First-principles data

Calculations on C₂CaK₂O₆ in R3̄m, No. 166 with r²SCAN yield an electron Fröhlich coupling constant of 4.06, an electron polaron binding energy of 215 meV, a polaron-renormalized electron effective mass of 2.1 m0, a hole polaron coupling constant (Froehlich alpha) of 7.57 and an average energy of the polar longitudinal-optic modes of 51 meV.
Calculations on Au₄CaSr in Immm, No. 71 with r²SCAN yield a reflectance (λ = 450 nm) of 45 %, a reflectance (λ = 550 nm) of 50 %, a reflectance (λ = 633 nm) of 45 % and a reflectance (λ = 650 nm) of 44 %.